Simulation summary

trigonal IrGe4 (space group P3121)
functional: r2SCAN
unscreened plasma frequency: 2.04 eV
root-mean-square Fermi velocity: 3.39 ×10⁵ m/s
figure of merit ρ_0λ: 42.4 ×10⁻¹⁶ Ω m²
ω_p,min: 1.44 eV
largest intraband plasma frequency: 2.90 eV
best-axis ρλ: 22.7 ×10⁻¹⁶ Ω m²

orthorhombic LaNiIn4 (space group Cmcm)
functional: r2SCAN
single-crystal elastic constant C44: 29.9 GPa
single-crystal elastic constant C55: 50.4 GPa
single-crystal elastic constant C66: 38.0 GPa

tetragonal Sr3VO5 (space group P4/ncc)
functional: r2SCAN+U
remark: the magnetic order is undecided
largest site-resolved magnetic moment: 0.72 μ_B
μ_0M_s: 0.08 T
min(E_non-FM) − E_FM: 0.0 meV per magnetic atom

α-Al2O3 (space group R-3c), Ga on Al's site next to a vacancy of Al
functional: HSE06
remark: Ga_Al–v_Al can rearrange into a lower defect; another spin is within 0.1 eV
total magnetisation (charge state 0): 1 μ_B

orthorhombic CsNaVSe3 (space group Cmcm)
functional: r2SCAN+rVV10
effective density of states for holes at T = 300 K: 5.1e+20 cm^-3
spacing between the uppermost valence band and the next one of like spin: 0.00 eV
E_VBM − E_VBM(opposite spin): 0.22 eV

HfNbGeC (space group P-3m1)
functional: r2SCAN
principal EFG component V_zz at the Hf site: 4.61 ×10²¹ V/m²
asymmetry parameter of the electric field gradient at Hf: 0.00
Hf quadrupolar coupling constant C_Q (absolute value): 376 MHz
max. NQR freq. (Hf): 80.5 MHz
principal EFG component V_zz at the Nb site: -1.42 ×10²¹ V/m²
asymmetry parameter of the electric field gradient at Nb: 0.00

monoclinic AgNiF6 (space group P21/c), at 300 K
functional: r2SCAN+U
cubic-to-harmonic force ratio in percent at classical thermal displacements: 20
4ph percentage of the scattering rate of heat-carrying modes: 7
tunnelling contribution as a percentage of thermal conductivity: 7

orthorhombic VMoB3 (space group Cmcm)
functional: r2SCAN
single-crystal elastic constant C11: 527 GPa
single-crystal elastic constant C12: 185 GPa
single-crystal elastic constant C13: 147 GPa
single-crystal elastic constant C22: 601 GPa
single-crystal elastic constant C23: 166 GPa
single-crystal elastic constant C33: 655 GPa

tetragonal Ca3Cu2O4Br2 (space group I4/mmm)
functional: r2SCAN+rVV10 and HSE06
frequency of the strongest IR mode: 617 1/cm
intensity of the strongest IR band: 2195 km/mol
total infrared absorption intensity: 5380 km/mol
maximum polar LO phonon wavenumber: 685 1/cm

Sr3Si2As4 (space group C2/c), Sn on As's site, site 8f at 0.25 0.2 0.28, in the growth that favours it most
functional: r2SCAN+rVV10 with HSE06 band edges
ΔH_f (E_F = E_VBM + E_g/2): 1.32 eV

trigonal Sn2PtS3Se3 (space group P3m1)
functional: HSE06+D3
atomic volume: 23.2 Å^3/atom

orthorhombic RbCaZnF6 (space group Imma)
functional: r2SCAN
energy above the convex hull: 31 meV per atom
crystal binding energy relative to isolated atoms: 4.02 eV atom⁻¹
density: 3.70 g cm⁻³